compound	space group	theory	energy of formation from the elements within the RPA [eV/atom]	cohesive energy in the random-phase approximation [eV/atom]
cubic Zn7Mo	Fm-3m, no. 225	the RPA on formation and cohesion (on r²SCAN's orbitals)	-0.04	1.80